Formula; Space group; System; Method; Remark; Volume [Å^3/atom]
Ca2HfZrSbP3; Pm; -; DFT (r2SCAN); -; 22.8
Sr2PtGaN; P21/m; -; DFT (r2SCAN); -; 22.7
NiRh4Bi5; Cmcm; -; r2SCAN+rVV10; -; 20.4
La4IrO7; C2/m; -; DFT (r2SCAN); -; 15.5
Pb4SnTe5; Immm; -; DFT-PBEsol; -; 33.0
Mn3Ni2; P4/mmm; -; DFT-PBEsol; doubtful; 11.6
IrAl0.733Sc0.267; Pm-3m; randomly mixed alloy; DFT (r2SCAN); -; 14.2
TiNiPt6; P4/mmm; -; DFT (r2SCAN); -; 14.7
AuSn5Ge; Cm; -; DFT (r2SCAN); -; 27.6
VCu2Ge; I4/mmm; +1% uniaxial strain along [110]; DFT-PBEsol; -; 12.8
GeSiO4; Cmmm; -; DFT-PBEsol; -; 8.6
D019 Ti3Sn; P63/mmc; +1.5% uniaxial strain along [0001]; PET-MAD-S 1.6 (machine-learned potential); -; 18.1